Calculated properties

With PET-OMat-S (machine-learned potential), we obtain for Sr5CaLi4 [P4/mmm] a conventional cell volume (10 atoms) of 401.4 Å³. With vdW-DF-cx, we obtain for Si2C [#119] a conventional cell volume (12 atoms) of 159.0 Å³. With PBEsol+D3(BJ), we obtain for 1T-SnSe2 [P-3m1] a conventional cell volume (3 atoms) of 71.83 Å³ and a volume per atom of 23.94 Å³. With r2SCAN, we obtain for HgTe [#216] a conventional cell volume of 284.1 Å³ and a number of atoms in the cell of 8. With r2SCAN, we obtain for SnHfOs2 [#225] a conventional cell volume (Z = 4) of 267.0 Å³. With r2SCAN, we obtain for In8Bi2AsP3 [Pm] a conventional cell volume (14 atoms) of 352.3 Å³. Calculations on C6N4 [#221] with rev-vdW-DF2 yield a conventional cell volume (20 atoms) of 131.7 Å³. With PBEsol, we obtain for NiCoGeSi [#25] a conventional cell volume (Z = 1) of 47.25 Å³. With LDA, we obtain for Sn2CuCo [#119] a conventional cell volume (Z = 2) of 126.3 Å³. With r2SCANh, we obtain for Sn15HfMg16P32 [#82] a conventional cell volume of 3185 Å³ and a number of formula units Z of 2. Calculations on Al3In4Sb2As5 [#160] with PET-MAD-S 1.6 (machine-learned potential) yield a conventional cell volume (hexagonal axes, 42 atoms) of 1167 Å³. With PBE, we obtain for SrAg4CTe [R3m] a conventional cell volume (hexagonal axes) of 452.1 Å³, a number of formula units Z of 3 and a volume per atom of 21.53 Å³.